Calculated properties

Within LDA, HfBaSb2O8 (P-3m1, No. 164) is found to have a hole mass (harmonic mean over directions) of 2.482 m_e.
Within GGA-PBEsol, MgBeGeTe4 (I-4, No. 82) (remark: doubtful) is found to have a mean electronic relative permittivity of 10.56 and a long-wavelength refractive index (mean over directions) of 3.250.
Within r2SCAN+U, CuCaBa3Si6O17 (Ama2, No. 40) is found to have a site moments (Cu) of 0.72 μB.
Ag6SiO4(SeO4) (I41/amd) was studied in HSE06 + spin-orbit coupling, where its undoped Seebeck coefficient (a, 600 K) equals -258 μV/K, its undoped Seebeck coefficient (a, 900 K) equals -236 μV/K, its undoped Seebeck coefficient (c, 600 K) equals -408 μV/K and its undoped Seebeck coefficient (c, 900 K) equals -329 μV/K.
Within r2SCAN with HSE06 band edges, the a-Al2O3–crystalline Zr3Nb interface, with 2 O/nm² at the interface (remark: a learned potential made the glass; doubtful) is found to have a hole barrier of 4.61 eV.
Within r2SCAN+rVV10 with HSE06 band edges, AlInN2(100) (Pmc21) [wurtzite (11-20)] covered by CuAlS2(101) (I-42d) is found to have a valence offset (film less substrate) of -0.0205 eV and a conduction offset (film less substrate) of 0.600 eV.
Within GGA-PBEsol, MnFe7 intermetallic (Fm-3m, No. 225) (remark: doubtful: two programs disagree under PBEsol) is found to have a density of states within about 0.2 eV of the Fermi level of 1.148 states/eV per atom and a spin polarisation near the Fermi level of -24.95 %.
Within r²SCAN, pyrochlore-type scandium disilicate is found to have a r2SCAN gap without the coupling of 4.32 eV.
Within GGA-PBEsol, Sr4Pt intermetallic (P2/m, No. 10) (remark: without LO-TO splitting) is found to have a highest zone-center phonon of 138 cm⁻¹.
Within r²SCAN, the indium gallium oxide InGaO3 (R-3, No. 148) is found to have a highest mode slope of 5.0 cm-1/GPa, a highest mode Gruneisen parameter of 1.53, a least Gruneisen parameter of modes from 50 cm-1 of 0.67 and a bulk modulus of 200 GPa.
ZrO2(111) (Fm-3m) with a CoSi(111) (P213) overlayer was studied in r2SCAN+rVV10 with HSE06 band edges (remark: this method failed a lab check: a barrier's change between two metals on one substrate), where its electron barrier equals 1.49 eV and its hole barrier equals 3.50 eV.
Sc2Te3 (scandium(III) telluride) (Immm, No. 71) was studied in r2SCAN+rVV10, where its bulk over shear modulus equals 1.40, its longitudinal sound speed equals 3.83 km/s, its transverse sound speed equals 2.32 km/s, its mean sound speed equals 2.56 km/s, its Debye temperature equals 245 K and its minimum lattice thermal conductivity equals 0.49 W/(m K).
ZrIr (Pnma) was studied in r²SCAN (remark: metallic, and in good metals electrons carry most of the heat), where its electronic thermal conductivity by Wiedemann Franz at 300 K (PBEsol) equals 20 W/(m K), its bulk over shear modulus equals 3.33, its longitudinal sound speed equals 4.52 km/s, its transverse sound speed equals 2.09 km/s, its mean sound speed equals 2.36 km/s, its Debye temperature equals 266 K and its minimum lattice thermal conductivity equals 0.70 W/(m K).
MgSO4 (Pnma) was studied in r²SCAN, where its electron effective mass equals 0.51 electron masses.
Cs2GeClBr3 (Immm, No. 71) was studied in PET-OMAD-S (machine-learned potential), where its volume equals 36.0 Å³ per atom.
the strontium yttrium sulfide SrY4S6 (Cmcm, No. 63) was studied in r²SCAN, where its shear modulus equals 39.3 GPa, its Young's modulus equals 100 GPa, its Poisson ratio equals 0.27, its density equals 4.10 g/cm³, its hydrostatic bulk modulus equals 72.9 GPa and its universal anisotropy index equals 0.41.